DFT results

- Y3GeO7 [C222_1]: r2SCAN and HSE06 (remark: signs depend on the cell's orientation) d14 coefficient 1.0 pC/N, d25 coefficient -1.1 pC/N, d36 coefficient -2.4 pC/N
- SbO2F [Cc]: DFT (r2SCAN) (remark: signs depend on the cell's orientation) d31 coefficient -4.4 pC/N, d32 coefficient 3.6 pC/N, d33 coefficient 0.4 pC/N, d35 coefficient 8.5 pC/N
- Mg2InMoO6 [P1]: r2SCAN+U and HSE06 (remark: signs depend on the cell's orientation) d21 coefficient -3.8 pC/N, d22 coefficient 3.1 pC/N, d23 coefficient -0.3 pC/N, d24 coefficient 6.9 pC/N, d25 coefficient -4.3 pC/N, d26 coefficient 5.8 pC/N
- GeO [Pmn21]: r2SCAN+rVV10 and r2SCAN (remark: signs depend on the cell's orientation) d15 coefficient 10.9 pC/N, d24 coefficient -4.8 pC/N, d31 coefficient 5.8 pC/N, d32 coefficient -1.1 pC/N, d33 coefficient -1.6 pC/N
- CaYO2(O2) [Cm]: r2SCAN and HSE06 (remark: signs depend on the cell's orientation) d11 coefficient 1.1 pC/N, d12 coefficient -1.6 pC/N, d13 coefficient 0.6 pC/N, d15 coefficient 5.4 pC/N, d24 coefficient 2.0 pC/N, d26 coefficient 2.5 pC/N
- BaNiF4 [Cmc2_1]: r2SCAN+U and HSE06 (remark: signs depend on the cell's orientation) d15 coefficient -0.1 pC/N, d24 coefficient 27.8 pC/N, d31 coefficient 3.4 pC/N, d32 coefficient -0.8 pC/N, d33 coefficient -8.0 pC/N
- Ga2Se2S [Cc]: DFT (r2SCAN) (remark: signs depend on the cell's orientation) d11 coefficient 3.3 pC/N, d12 coefficient 3.0 pC/N, d13 coefficient -2.7 pC/N, d15 coefficient 2.9 pC/N, d24 coefficient 4.6 pC/N, d26 coefficient 0.1 pC/N
- AsP2O7 [P1]: DFT (r2SCAN) (remark: signs depend on the cell's orientation) d31 coefficient 0.9 pC/N, d32 coefficient 1.7 pC/N, d33 coefficient 4.3 pC/N, d34 coefficient 5.1 pC/N, d35 coefficient 5.5 pC/N, d36 coefficient -2.6 pC/N
- SrCa3Sn4O12 [Pm]: DFT (r2SCAN) (remark: signs depend on the cell's orientation) d11 coefficient -0.7 pC/N, d12 coefficient 0.5 pC/N, d13 coefficient 0.0 pC/N, d15 coefficient -1.1 pC/N, d24 coefficient -0.9 pC/N, d26 coefficient -2.0 pC/N
- ZrFeIrAl [F-43m]: DFT (r2SCAN) (remark: signs depend on the cell's orientation) d14 coefficient -3.9 pC/N
- As2O3 [P2_1]: r2SCAN+rVV10 and r2SCAN (remark: signs depend on the cell's orientation) d34 coefficient 0.5 pC/N, d36 coefficient -1.8 pC/N
- ZnNiFe4O8 [R3m]: r2SCAN+U and HSE06 (remark: signs depend on the cell's orientation) d15 coefficient -0.6 pC/N, d22 coefficient 0.8 pC/N, d31 coefficient -0.4 pC/N, d33 coefficient 1.1 pC/N
- ZnInGaSe2S2 [C2]: DFT (r2SCAN) (remark: signs depend on the cell's orientation) d34 coefficient 3.2 pC/N, d36 coefficient -2.3 pC/N
- CaVSi4O11 [Pna2_1]: r2SCAN+U and HSE06 (remark: signs depend on the cell's orientation) d15 coefficient 0.7 pC/N, d24 coefficient 2.7 pC/N, d31 coefficient 0.1 pC/N, d32 coefficient -1.5 pC/N, d33 coefficient 2.3 pC/N
- BaSrMgBi2 [Cmc2_1]: r2SCAN+rVV10 and r2SCAN (remark: signs depend on the cell's orientation) d15 coefficient 2.9 pC/N, d24 coefficient 14.3 pC/N, d31 coefficient 3.2 pC/N, d32 coefficient 19.1 pC/N, d33 coefficient -33.9 pC/N
- LaP2 [Cc]: DFT (r2SCAN) (remark: signs depend on the cell's orientation) d31 coefficient -0.9 pC/N, d32 coefficient 1.6 pC/N, d33 coefficient -0.9 pC/N, d35 coefficient -2.2 pC/N